DFT results

Crystal; Space group; System; Theory; Remark; Electron effective mass [electron masses]
SrHe2TiF6; Fm-3m; -; DFT (LDA); doubtful; 3.89
AgNaK2F6; Fm-3m, #225; -; DFT-r2SCAN; -; 3.10
SnZnAl2N4; Pm, #6; -; DFT-r2SCAN; -; 0.20
TlCu2HfBr8; P-1; -; r2SCAN+rVV10; -; 4.00
BiBa4Te2I; I4/mmm, #139; -; M06-SX; doubtful; 0.32
K4Tl3CsS4; Pm, #6; -; DFT-r2SCAN; -; 0.66
Zr2O(AsO4)2; C2/m; -; DFT-r2SCAN; -; 4.00
Mn3OF5; C2/m, #12; -; r2SCAN+U; -; 2.70
YbPbF6; C2/m, #12; -; DFT-r2SCAN; -; 7.90
RhFr3F6; Fm-3m, #225; -; DFT-r2SCAN; -; 2.80
ScBi2TlO6; R3, #146; -; DFT-r2SCAN; -; 1.60
BiCoO(PO4); P21/c; -; r2SCAN+U; -; 46.00
dimorphite (As4S3); Pnma, #62; (001)-plane biaxial strain: +1%; rev-vdW-DF2; -; 0.82
MgCaSrTe3; C2/c, #15; -; PBEsol+D3(BJ); -; 0.31
Rb6Fr2TeSe3; Fmm2, #42; -; DFT-PBEsol; -; 0.29
hexagonal Dy2O3; -; -; DFT-r2SCAN; -; 0.81
AlIn4P4As; I-4m2, #119; -; DFT-r2SCAN; -; 0.10
ordered HgSe0.5S0.5; P2_1/m, #11; -; rev-vdW-DF2; -; 0.30
Li2HgInF8; I-4m2; -; DFT-r2SCAN; -; 7.80
As2Se2S; P-1, #2; -; r2SCAN+rVV10; -; 0.54
Mn2BeSe2Te; P3m1, #156; -; DFT-HSE06; not the ground state; 1.00
TiNa2O2S; C2/c, #15; -; DFT-r2SCAN; -; 2.90
PaCaNa2S4; P2/m, #10; -; DFT-r2SCAN; -; 3.90
CO2; P4_2/mnm, #136; -; HSE06+D3; -; 0.71
ScLiO2; I-42d, #122; -; MGGAC; -; 1.00
Sb3SeBr7; P3m1; -; r2SCAN+rVV10; -; 0.45
Ba2N2S; C2/c, #15; -; r2SCAN+rVV10; -; 0.92
HgInBr4; P-1; -; r2SCAN+D3(BJ); -; 0.93
SnH3Cl; Cmc2_1, #36; -; rev-vdW-DF2; -; 0.50
Cs3KHg2H8; P-3m1; -; DFT-r2SCAN; -; 0.45
PmCl3; P63/mmc; -; r2SCAN+rVV10; -; 0.82
SnLi2MgS4; P-42m, #111; -; rSCAN; doubtful; 0.32